Simulation summary

Br2 I1 La1 N1 Pu1 (space group C2/m) was studied in r2SCAN+rVV10, where its electron density-of-states effective mass equals 19 m_0, its effective density of states in the conduction band at 300 K equals 2.1e+21 per cm³, its splitting between the lowest CB and the next like-spin CB equals 0.00 eV, its hole mass equals 24 m_0, its m<sub>h</sub>* (DOS) equals 13 m_0 and its effective density of states in the valence band at 300 K equals 1.2e+21 per cm³.